First-principles data

Cd4HgS3Se2 in Imm2 was studied in PET-MAD-S 1.6 (machine-learned potential), where its unit cell volume equals 537.2 Å³ and its number of atoms in the cell equals 20.
AgBr₃IK₃ in Cm was studied in DFT-PBEsol, where its unit cell volume (16 atoms) equals 559.3 Å³.